Calculated properties

| Compound | Space group | System | Theory | E_vac − E_VBM [eV] |
|---|---|---|---|---|
| Ga2AlP2As | P3m1 | (11-20) surface, 7.8 Å thick layer | GGA-PBEsol | 5.4 |